Simulation summary

CuNiSe4 [C2/m]; r²SCAN; hyperbolic window width 0.00 eV; interband ε2 averaged over 800–2500 nm 53
K2WSe4 [Pnma]; r²SCAN+rVV10 shifted to the HSE06 gap; theoretical absorption threshold measured from the band-gap energy 0.22 eV; lowest photon energy with direct absorption coefficient α_dir ≥ 10 μm⁻¹ 2.35 eV; linear absorption coefficient (direct transitions, 589 nm) 1.8 per μm; photovoltaic efficiency limit of a 0.5 μm film from direct optical transitions 19.7 %
Bi2O3 (bismuth trioxide) [Pbca]; PBEsol; crystal density 8.72 g/cm^3; energy relative to competing phases 35 meV/atom; vs measured: Bi2O3 (monoclinic, P21/c): density = 9200 kg/m³
Sc4Mg3Pt [P4/mmm]; r²SCAN; mean Bader atomic volume of scandium 15.9 Å^3; mean Bader atomic volume of magnesium 25.3 Å^3; mean Bader atomic volume of platinum 33.6 Å^3
CuInGeSe4 [I-4], In_Ge defect, at the defect's most favorable μ limit; r²SCAN+rVV10 with HSE06 band edges; E_form at the VBM (q = 0) 0.98 eV; E_form at the VBM (q = -1) 1.06 eV
Sc4As3S [Cmmm], (010) facet; r²SCAN (remark: on the Sc2AsS side of (010), N next to Sc, H to As and Sc); r2SCAN energy of NH3 fragments coadsorbed on neighboring sites 0.63 eV
C24H32Br2N4O6 [P-1]; r²SCAN + SOC; r2SCAN band gap with spin-orbit coupling 3.42 eV
Bi(NO3)3 [P21/c]; r²SCAN shifted to the HSE06 gap + SOC; principal refractive index at 589 nm (37° from a) 1.84; b-axis refractive index at 589 nm 1.87; refractive index at 589 nm at 40° to the c axis 1.93